Crystal; Space group; Method; Remark; Magnetic moment [μB/formula unit]
La5Fe2; C2/c; r²SCAN; -; 0.00
rhombohedral KHgBi; R3m; r²SCAN+rVV10; -; 0.00
hexagonal MnCoSi; P6_3/mmc; RPBE; other calculations of this phase find no net moment; 2.45
BaEuSi; Pnma; r²SCAN; -; 0.00